Simulation summary

- NaBeSb (P63/mmc), electrons: r2SCAN with spin–orbit coupling (remark: The undoped crystal's own electrons and holes change the coefficient by 10 μV/K or more up to 10¹⁸ per cm³ at 900 K, and the second set's often at heavier doping and lower temperature too. Those values hang on the gap, and on giving electrons and holes the same relaxation time. r2SCAN usually makes a gap too narrow. HSE06 gives these bands a gap of 1.27 eV) maximum PF/τ at 600 K 80 ×10¹⁰ W/(m K² s), maximum PF/τ at 900 K 120 ×10¹⁰ W/(m K² s)
- Na2U2SiO8F2 (I41/amd), holes: HSE06 with spin–orbit coupling maximum PF/τ at 300 K 9.0 ×10¹⁰ W/(m K² s), maximum PF/τ at 600 K 16 ×10¹⁰ W/(m K² s), maximum PF/τ at 900 K 17 ×10¹⁰ W/(m K² s)